Simulation summary

1. elpasolite Cs₂KCoF₆: r²SCAN+U unit cell volume (40 atoms) 729.2 Å³, volume per atom 18.23 Å³
2. TlInVBr₆ in P-31c: r²SCAN+U+rVV10 volume of the conventional unit cell (Z = 2) 584.1 Å³, volume per atom 32.45 Å³